Simulation summary

Calculations on CaMnSb₂ (space group P4/nmm) with DFT (r2SCAN) yield a net moment of 0.00 μB/formula unit.
Calculations on RhTe₂Zr₆ (space group P6̄2m) with DFT (r2SCAN) yield a net moment of 0.00 μB/formula unit.